Calculations on α-Sn with PBEsol yield a cell volume V of 279.8 Å³, a number of atoms in the cell of 8 and a volume per atom of 34.98 Å³. With PET-OMat-S (machine-learned potential), we obtain for CrHf2CN2 in P3m1 a cell volume V (Z = 1) of 65.80 Å³ and a volume per atom of 10.97 Å³. With rev-vdW-DF2, we obtain for SnReTe$_{4}$ in #156 a cell volume V of 170.1 Å³, a number of atoms in the cell of 6 and a volume per atom of 28.35 Å³. With HSE06, we obtain for Mo2RuNi in Pmm2 a cell volume V of 54.37 Å³ and a number of atoms in the cell of 4. With r2SCAN+rVV10, we obtain for SiSe$_{2}$ in #88 a cell volume V of 665.8 Å³ and a number of atoms in the cell of 24. Calculations on GaPt in #194 with r²SCAN yield a cell volume V of 67.48 Å³, a number of atoms in the cell of 4 and a volume per atom of 16.87 Å³. Calculations on ZnH4As2O8 in I-42d with r²SCAN yield a cell volume V of 777.6 Å³ and a number of atoms in the cell of 60. With r2SCAN+D4, we obtain for AlB$_{2}$Sb$_{3}$ in #187 a cell volume V of 275.0 Å³, a number of formula units Z of 2 and a volume per atom of 22.92 Å³. With HSEsol, we obtain for CsTaSe3 in P63mc a cell volume V (Z = 2) of 300.6 Å³. Calculations on HgO$_{2}$ in #205 with MACE-MPA-0 (machine-learned potential) yield a cell volume V (Z = 4) of 178.4 Å³ and a volume per atom of 14.87 Å³. With r²SCAN, we obtain for Pt$_{3}$PdBa$_{4}$Si$_{4}$ in #1 a cell volume V of 309.8 Å³ and a number of formula units Z of 1. With r²SCAN, we obtain for sphalerite ZnTe a cell volume V of 228.5 Å³ and a number of formula units Z of 4.